Calculated properties

Rh₃Fe₃Si₂ in R3m; r2SCAN; conventional cell volume (hexagonal axes, Z = 3): 301.4 Å³; volume per atom: 12.56 Å³
TaZr₃Te₈ in P2/m; PBE+D3(BJ); cell volume V (12 atoms): 326.8 Å³
Cr₆CaSr₂O₁₂ in P-6; PBE+U; volume of the conventional unit cell: 239.2 Å³; number of formula units Z: 1; volume per atom: 11.39 Å³
Be₂PCl in Pna2₁; r2SCAN+rVV10; unit cell volume: 256.2 Å³; number of formula units Z: 4
GaAlPSb in R3m; LAK; unit cell volume (hexagonal axes, 12 atoms): 304.9 Å³; volume per atom: 25.41 Å³
GeSnSTe in R3m; MACE-MPA-0 (machine-learned potential); volume of the unit cell (hexagonal axes): 329.1 Å³; number of formula units Z: 3
CaZnF4 in I41/a; LDA; unit cell volume (24 atoms): 282.0 Å³
antiperovskite SnBa₃O; LDA; conventional cell volume: 151.1 Å³; number of formula units Z: 1
DyAl(BO3)2 in C2; r2SCAN+rVV10; unit-cell volume (Z = 2): 204.8 Å³
Re₂SiGe in P2₁; r2SCAN; volume of the conventional unit cell: 113.1 Å³; number of atoms in the cell: 8
CuAu-ordered Ga₂PAs; PET-OMat-S (machine-learned potential); unit cell volume: 89.15 Å³; number of atoms in the cell: 4; volume per atom: 22.29 Å³
Mn₃VP₄O₁₆ in Pm; PBE+U; cell volume: 292.6 Å³; number of formula units Z: 1
CuZr in Pm-3m; PET-OMat-S (machine-learned potential); volume of the conventional unit cell: 34.80 Å³; number of atoms in the cell: 2; volume per atom: 17.40 Å³
Al₁₅Co₁₆B in P2/c; r2SCAN; cell volume V: 712.3 Å³; number of atoms in the cell: 64
MgY3O in Pmmm; SevenNet-l3i5 (machine-learned potential); unit cell volume: 113.2 Å³; number of formula units Z: 1; volume per atom: 22.63 Å³
Ni₂RuGe₆ in P-3m1; PET-OMat-S (machine-learned potential); conventional cell volume (Z = 1): 146.1 Å³; volume per atom: 16.23 Å³
Ac₂S₂Te in P-3m1; PBEsol; unit cell volume (Z = 1): 160.3 Å³
AlGaS₃ in C2/m; PBE; unit cell volume (Z = 4): 390.7 Å³
CrMn5RhIr5Pd in I4mm; r2SCAN; unit cell volume: 356.2 Å³; number of formula units Z: 2; volume per atom: 13.70 Å³
IrV₅ in Cmmm; r2SCAN; unit cell volume (12 atoms): 158.9 Å³
Ir₂Cr₅Si in Pmm2; PBE; conventional cell volume: 100.2 Å³; number of atoms in the cell: 8
AlBiO₃ in Cm; MACE-MPA-0 (machine-learned potential); volume of the conventional unit cell: 125.2 Å³; number of atoms in the cell: 10
SnPdTe in F-43m; r2SCAN-L; cell volume: 301.4 Å³; number of atoms in the cell: 12
ZrNb2WP4 in Pmm2; r2SCAN+SOC; unit-cell volume (Z = 1): 129.3 Å³
Tc₂NiCdO₆ in R3; r2SCAN+U; cell volume (hexagonal axes): 334.2 Å³; number of formula units Z: 3
Ta in Im-3m; CHGNet 0.3.0 (machine-learned potential); volume of the unit cell (2 atoms): 36.72 Å³
Ni₄Co₂N in Cmmm; r2SCAN; unit-cell volume: 145.0 Å³; number of formula units Z: 2
xenotime-type scandium(III) phosphate; SevenNet-l3i5 (machine-learned potential); unit cell volume: 259.2 Å³; number of atoms in the cell: 24
Ga₄PN₃ in P-43m; optB88-vdW; unit cell volume (Z = 1): 111.7 Å³
calcite-type manganous carbonate; HSEsol; unit cell volume (hexagonal axes): 300.6 Å³; number of atoms in the cell: 30
Cs3GaWO6 in P-1; r2SCAN; unit cell volume: 531.5 Å³; number of atoms in the cell: 22
ScYAsTe in Cm; r2SCAN; cell volume V (Z = 6): 600.7 Å³